Simulation summary

Compound & Symmetry & Theory & Result \\
\hline
BaIrNiAs2 & I-4m2 & r²SCAN & unit cell volume 209.3 Å³; number of atoms in the cell 10 \\
orthorhombic Cr4C3 & Cmmm, no. 65 & r²SCAN & unit cell volume 135.7 Å³; number of atoms in the cell 14 \\
Pb2HfSnO6 & Fm-3m & SevenNet-0 (machine-learned potential) & unit cell volume 565.6 Å³; number of atoms in the cell 40; volume per atom 14.14 Å³ \\
C3Si3N8 & Pm & GGA-PBEsol & unit cell volume (Z = 1) 114.5 Å³ \\
trigonal Zr3Si5C8 & P3m1, no. 156 & r²SCAN & unit cell volume 200.6 Å³; number of formula units Z 1 \\
bcc Fe & Im-3m & PET-OMat-S (machine-learned potential) & unit cell volume (2 atoms) 22.77 Å³; volume per atom 11.39 Å³ \\
Li3YBi2Se2S4 & P-3m1 & r²SCAN+D4 & unit cell volume 260.5 Å³; number of atoms in the cell 12; volume per atom 21.71 Å³ \\
AuInTeSe & P4mm & GGA-PBEsol & unit cell volume 190.6 Å³; number of atoms in the cell 8 \\
rhombohedral Na2PbHgCl6 & R3, no. 146 & GGA-PBEsol & unit cell volume (hexagonal axes) 798.1 Å³; number of formula units Z 3; volume per atom 26.60 Å³ \\
MoTiV2O8 & Cm & GGA-PBEsol & unit cell volume (Z = 2) 281.7 Å³ \\
rhombohedral Sc4RhCo2Cd & R-3m, no. 166 & r²SCAN & unit cell volume (hexagonal axes, Z = 3) 422.6 Å³ \\
full-Heusler TiNi2In & - & GGA-PBEsol & unit cell volume (Z = 4) 220.0 Å³ \\
tetragonal Ni3Pt4Zn & I4/mmm, no. 139 & r²SCAN & unit cell volume (Z = 2) 214.1 Å³ \\
monoclinic PtWO4 & P2/c, no. 13 & PET-OMat-S (machine-learned potential) & unit cell volume (12 atoms) 148.5 Å³ \\
tetragonal Pb4SbF11 & I4, no. 79 & r²SCAN & unit cell volume 542.1 Å³; number of formula units Z 2; volume per atom 16.94 Å³ \\
orthorhombic Ni2C & Pnnm, no. 58 & r²SCAN & unit cell volume (Z = 2) 56.04 Å³; volume per atom 9.340 Å³ \\
tetragonal LiCd2GaTe4 & I-42m, no. 121 & GGA-PBEsol & unit cell volume (16 atoms) 507.6 Å³ \\
orthorhombic Fr4AuBr3 & Cmmm, no. 65 & r²SCANh & unit cell volume 826.3 Å³; number of atoms in the cell 16 \\
Hf4GaSi & I422 & r²SCAN & unit cell volume 228.8 Å³; number of formula units Z 2; volume per atom 19.07 Å³ \\
tetragonal Mg4Rh3Pd & I4/mmm, no. 139 & r²SCAN & unit cell volume (16 atoms) 238.7 Å³; volume per atom 14.92 Å³ \\
tetragonal MgPbP2 & I-42d, no. 122 & PBEsol+D3(BJ) & unit cell volume 414.0 Å³; number of atoms in the cell 16 \\
monoclinic Os3As4Te2 & P2_1/c, no. 14 & r²SCAN+rVV10 & unit cell volume 339.7 Å³; number of formula units Z 2 \\
tetragonal Ni3Cu3Sb2 & P-4m2, no. 115 & MACE-MPA-0 (machine-learned potential) & unit cell volume (Z = 1) 109.8 Å³; volume per atom 13.73 Å³ \\
monoclinic Ta7Mo & C2/m, no. 12 & r²SCAN & unit cell volume 283.4 Å³; number of atoms in the cell 16 \\
trigonal Ta2CuCS2 & P3m1, no. 156 & PET-OMAD-S (machine-learned potential) & unit cell volume 85.67 Å³; number of atoms in the cell 6; volume per atom 14.28 Å³ \\
tetragonal La5CoIn & P4/mmm, no. 123 & SevenNet-l3i5 (machine-learned potential) & unit cell volume (7 atoms) 212.1 Å³ \\
B2 MgLa & Pm-3m, no. 221 & PET-MAD-S 1.6 (machine-learned potential) & unit cell volume (Z = 1) 63.15 Å³; volume per atom 31.58 Å³ \\
θ-Al2Cu & I4/mcm, no. 140 & SevenNet-0 (machine-learned potential) & unit cell volume 177.3 Å³; number of formula units Z 4; volume per atom 14.78 Å³ \\
L21 Ir2MnSi & - & GGA-PBE & unit cell volume 218.6 Å³; number of atoms in the cell 16 \\
tetragonal Ca2Ir2GaSi & P4mm, no. 99 & DFT-LDA & unit cell volume (Z = 1) 115.8 Å³; volume per atom 19.30 Å³ \\
orthorhombic PtAg2Hg2Cu3 & Pmmm, no. 47 & GGA-PBEsol & unit cell volume 122.6 Å³; number of atoms in the cell 8 \\
cubic Cu3RhAl4 & Im-3m, no. 229 & PET-OMat-S (machine-learned potential) & unit cell volume 213.1 Å³; number of atoms in the cell 16 \\